{"formula": "rhombohedral BaThAs2", "sg": "R-3m, rhombohedral", "xc": "r2SCAN+rVV10", "number of electrons in occupied 5p states per Ba atom": 6.0, "centroid of the occupied Ba 5p PDOS (E_VBM = 0) [eV]": -12.78, "number of electrons in occupied 6d states per Th atom": 2.4, "number of electrons in occupied 5f states per Th atom": 0.5, "centroid of the occupied Th 5f PDOS (E_VBM = 0) [eV]": -0.81, "number of electrons in occupied 4s states per As atom": 1.6}
{"formula": "trigonal MgPdTeO6", "sg": "P-31c, trigonal", "xc": "r2SCAN", "number of electrons in occupied 2p states per O atom": 5.0, "centroid of the occupied O 2p PDOS (E_VBM = 0) [eV]": -3.02}